crystal; space group; functional; result
BeSnPAs; Cc, monoclinic; HSE06; "unit cell volume (Z = 4) 333.7 Å³; volume per atom 20.86 Å³"
ordered AlP0.5As0.5; P21/m, monoclinic; PBEsol; unit cell volume (8 atoms) 178.9 Å³
Er(OH)Se; Pnma, orthorhombic; r2SCAN+rVV10; unit cell volume (Z = 4) 252.0 Å³
LiYBr4; P2/m; r2SCAN+rVV10; unit cell volume (6 atoms) 174.7 Å³
Mg5InAl; P4/mmm, tetragonal; SCAN+rVV10; "unit cell volume 159.6 Å³; number of formula units Z 1"
TiPd; P4/nmm, tetragonal; PBEsol; "unit cell volume 61.26 Å³; number of atoms in the cell 4"
Co2OS; P-6m2, hexagonal; r2SCAN; "unit cell volume 40.98 Å³; number of atoms in the cell 4; volume per atom 10.25 Å³"
Ta3Nb2N5; P-6m2; r2SCAN; "unit cell volume 108.1 Å³; number of atoms in the cell 10"